DFT results

Within r²SCAN, BaZr2O5 [C2/m] is found to have a unit cell volume of 732.0 Å³ and a number of formula units Z of 6. Ti6RhSb [Pm-3] was studied in GGA-PBE, where its unit cell volume (8 atoms) equals 134.2 Å³. WMoTe4 [P-6m2] was studied in r²SCAN+rVV10, where its unit cell volume equals 154.1 Å³, its number of formula units Z equals 1 and its volume per atom equals 25.68 Å³. Within GGA-PBEsol, LaNi2Rh5B2 [Cmmm] is found to have a unit cell volume of 256.6 Å³ and a number of atoms in the cell of 20. ScCu2InO4 [P-3m1] was studied in SevenNet-l3i5+D3(BJ) (machine-learned potential), where its unit cell volume (Z = 1) equals 106.2 Å³. ordered Rb1.5Na0.5BeF4 [P-3m1] was studied in HSE, where its unit cell volume equals 218.7 Å³ and its number of atoms in the cell equals 14. Within r²SCAN, ZnTe [F-43m] is found to have a unit cell volume of 228.6 Å³ and a number of formula units Z of 4. Within r²SCAN+rVV10, CsBaSb [Pnma] is found to have a unit cell volume (12 atoms) of 566.8 Å³. ordered W0.2Mo0.8 [R-3m] was studied in GGA-PBEsol, where its unit cell volume (hexagonal axes, 15 atoms) equals 237.4 Å³. Within GGA-PBEsol, ZrAlC2 [P4/mmm] is found to have a unit cell volume (4 atoms) of 46.02 Å³. Within r²SCAN, LaZr5N4 [C2/m] is found to have a unit cell volume (Z = 2) of 318.8 Å³. GdAl34BN36 [P3m1] was studied in r²SCAN, where its unit cell volume equals 757.4 Å³ and its number of atoms in the cell equals 72. Within GGA-PBEsol, AlBPSb [Pm] is found to have a unit cell volume of 152.1 Å³ and a number of formula units Z of 2. Ta3AlC2 MAX phase was studied in r²SCAN, where its unit cell volume (12 atoms) equals 158.3 Å³. Within rMS-RPBEl, ZnSc4Zr [P4/mmm] is found to have a unit cell volume of 138.6 Å³, a number of atoms in the cell of 6 and a volume per atom of 23.10 Å³. AgAuCu2Al8 [C222] was studied in GGA-PBE, where its unit cell volume equals 394.6 Å³, its number of atoms in the cell equals 24 and its volume per atom equals 16.44 Å³. Within PET-MAD-S 1.6 (machine-learned potential), ZrVC [I-42d] is found to have a unit cell volume (Z = 8) of 334.5 Å³. K5AuBr4 [C2/m] was studied in r²SCAN+rVV10, where its unit cell volume equals 702.4 Å³ and its number of atoms in the cell equals 20. Mg2Pb3S3Se2 [Imm2] was studied in PET-OMat-S (machine-learned potential), where its unit cell volume equals 496.1 Å³ and its number of formula units Z equals 2. Ti6Zn7 [R-3m] was studied in r²SCAN, where its unit cell volume (hexagonal axes, Z = 3) equals 590.1 Å³ and its volume per atom equals 15.13 Å³. RhGa3P2 [Cm] was studied in r²SCAN+rVV10, where its unit cell volume equals 2813 Å³ and its number of atoms in the cell equals 156. GaAl3As3Bi [R3m] was studied in r²SCAN, where its unit cell volume (hexagonal axes) equals 598.7 Å³ and its number of atoms in the cell equals 24. Within r²SCAN, Li2PtO3 [C2/m] is found to have a unit cell volume (24 atoms) of 222.5 Å³. Within PET-OMat-S (machine-learned potential), CdAlGaS2Te2 [C2] is found to have a unit cell volume of 398.8 Å³ and a number of formula units Z of 2.